Task: estimate the r²SCAN+rVV10 with HSE06 band edges result for WTe2 on WSeTe.
Answer: electron barrier from the lower sheet into the upper -0.388 eV

Task: estimate the r²SCAN+rVV10 with HSE06 band edges result for WSTe on Mo0.25W0.75Se2.
Answer: electron barrier from the lower sheet into the upper 0.559 eV